Simulation summary

RuPt$_3$ [#123] by mBEEF → density of states within about 0.2 eV of the Fermi level 1.188 states/eV per atom
ZrIrLiAl [#216], on the lattice of ZrIrCuAl by r2SCAN meta-GGA → density of states within about 0.2 eV of the Fermi level 0.926 states/eV per atom, mean Fermi velocity 2.572 10⁵ m/s
Zr2Pt2Ga [C2/c], (010) surface, 5.6 Å film by r2SCAN meta-GGA → density of states within about 0.2 eV of the Fermi level 0.748 states/eV per atom
Fe2Pt2Ni5 [C2/m] by DFT (PBEsol) → density of states within about 0.2 eV of the Fermi level 1.117 states/eV per atom, spin polarisation near the Fermi level -66.97 %, largest spin moment on one atom 2.738 μB
La2Co2Ga [R-3m] by DFT-LDA → density of states within about 0.2 eV of the Fermi level 1.275 states/eV per atom
CoPd$_2$PtSe$_6$ [#148] by DFT (PBEsol) → density of states within about 0.2 eV of the Fermi level 0.514 states/eV per atom
CoCu [Pmma], at 20 GPa by HSE06 hybrid DFT → density of states within about 0.2 eV of the Fermi level 0.209 states/eV per atom, spin polarisation near the Fermi level 1.24 %, largest spin moment on one atom 2.158 μB
tin monotelluride [#62], +5.4% shear strain between [010] and [001] by rev-vdW-DF2 → density of states within about 0.2 eV of the Fermi level 0.033 states/eV per atom, energy relative to the unstrained cell 11.29 meV/atom, shear stress 2.059 GPa